First-principles data

FeRhO4 (space group Cmmm) by r2SCAN -> volumetric mass density 6.22 g/cm3, cohesive energy of the solid 4.71 eV per atom
Sn2MoO7 (space group P2_1) by r2SCAN+rVV10 -> volumetric mass density 6.15 g/cm3, energy relative to competing phases 22 meV atom⁻¹, cohesive energy of the solid 5.28 eV per atom
Ta2FeB2 (space group P4/mbm) by r2SCAN -> volumetric mass density 12.97 g/cm3, energy relative to competing phases -12 meV atom⁻¹, cohesive energy of the solid 7.28 eV per atom, density of states at the Fermi level 0.33 per eV per atom
Bi3AsTe6 (space group R3m) by vdW-DF-cx -> volumetric mass density 7.58 g/cm3, energy relative to competing phases 13 meV atom⁻¹
Sr3Sc2O5Cl2 (space group I4/mmm) by r2SCAN -> volumetric mass density 4.19 g/cm3, energy relative to competing phases -2 meV atom⁻¹, cohesive energy of the solid 5.89 eV per atom
Ag2ZnGeS3Te (space group Cm) by r2SCAN -> volumetric mass density 5.131 g/cm3, mean nearest-neighbour distance 2.376 Å, lattice parameter a 7.946 Å, cell length b 7.633 Å, c 7.310 Å, β (conventional cell) 122.5 °
GeS2 (space group Cmmm) by r2SCAN+rVV10 -> volumetric mass density 3.19 g/cm3, energy relative to competing phases 37 meV atom⁻¹, cohesive energy of the solid 3.77 eV per atom [measured: GeS2 (orthorhombic, Fdd2): density = 2.94 g/cm³ (single crystal); GeS2 (phase not stated): cohesive energy = 3.63 eV per atom (heats of formation)]
amorphous aluminum boron oxynitride (Al0.71B0.29O1.036N0.309) by r2SCAN+rVV10 (remark: a learned potential made the glass) -> gravimetric density 2.860 g/cm3, Young's modulus E 150.681 GPa, average number of nearest neighbors per cation 4.027, mean nearest-neighbour bond distance 1.738 Å, energy of formation from the elements -2.559 eV per atom
La5Ge3 (space group P6_3/mcm) by r2SCAN -> volumetric mass density 6.17 g/cm3, energy relative to competing phases 45 meV atom⁻¹, cohesive energy of the solid 4.72 eV per atom, density of states at the Fermi level 0.68 per eV per atom
rhombohedral GaF3 by r2SCAN -> volumetric mass density 4.56 g/cm3, cohesive energy of the solid 4.27 eV per atom [measured: density = 4.47 g/cm³ (rhombohedral), cohesive energy = 4.35 eV per atom (heats of formation)]
GeTe3 (space group P4/mmm) by r2SCAN -> volumetric mass density 6.319 g/cm3, mean nearest-neighbour distance 3.100 Å, lattice parameter a 4.384 Å, c 6.227 Å, Ge-site bond length averaged over the 6 nearest neighbours 3.104 Å
La3Ga2CrO9 (space group C2) by r2SCAN -> volumetric mass density 7.07 g/cm3, energy relative to competing phases 3 meV atom⁻¹, cohesive energy of the solid 6.14 eV per atom
a-Zr0.7Y0.22La0.08O1.85 by r2SCAN+rVV10 (remark: a learned potential made the glass) -> gravimetric density 5.488 g/cm3, Young's modulus E 129.350 GPa, average number of nearest neighbors per cation 6.553, mean nearest-neighbour bond distance 2.208 Å, energy of formation from the elements -3.715 eV per atom
Ga2GeTe (space group P-4m2) by r2SCAN+rVV10 -> volumetric mass density 5.40 g/cm3, cohesive energy of the solid 3.37 eV per atom
Hf2ZrN4 (space group Cmcm) by r2SCAN -> volumetric mass density 9.99 g/cm3, energy relative to competing phases -5 meV atom⁻¹, cohesive energy of the solid 7.25 eV per atom
Zr15MoO32 (space group P1) by r2SCAN -> volumetric mass density 6.08 g/cm3, energy relative to competing phases 29 meV atom⁻¹, cohesive energy of the solid 7.40 eV per atom